Calculated properties

| Crystal | Symmetry | Method | Result |
|---|---|---|---|
| Mn2O5Si | C2/c | r2SCAN+U | unit cell volume 333.4 Å³; number of atoms in the cell 32 |
| HfInRhRu | F-43m | HISS | unit-cell volume (Z = 4) 260.3 Å³ |
| C14H10ClNO2 | P-1 | r2SCAN+rVV10 | cell volume V (Z = 2) 564.5 Å³; volume per atom 10.08 Å³ |
| Ca2FeO6Rh | P21/c | r2SCAN+U | conventional cell volume 224.8 Å³; number of formula units Z 2 |
| TiTa3Mo4 | Cmm2 | GGA-PBEsol | volume of the conventional unit cell 259.3 Å³; number of atoms in the cell 16 |
| In3Sc2Se6Y | C2/m | r²SCAN | unit-cell volume (24 atoms) 636.5 Å³; volume per atom 26.52 Å³ |
| Sb4Sc5Te | I4/m | HSE | unit cell volume (Z = 2) 503.7 Å³ |
| Cr5Re | Cmmm | mBEEF | cell volume V 139.2 Å³; number of atoms in the cell 12 |